Computed values

When Y6Te2S (C2/m) is calculated with PET-MAD-S 1.6 (machine-learned potential) (remark: doubtful: the cell's symmetry or starting geometry may have kept it from a lower structure), the unit-cell volume (18 atoms) is 550.3 Å³ and the volume per atom is 30.57 Å³. We ran DFT-r2SCAN on tetragonal AgCuIn4 (P4/mmm, No. 123) and found that its unit cell volume (6 atoms) is 134.5 Å³ and its volume per atom is 22.42 Å³. When monoclinic SnSSe (P2_1/m, No. 11) is calculated with r2SCAN+rVV10, the cell volume (Z = 2) is 148.8 Å³. We ran HSE06+D3 on monoclinic B15PN16 (C2/m, No. 12) and found that its unit cell volume (128 atoms) is 1211 Å³.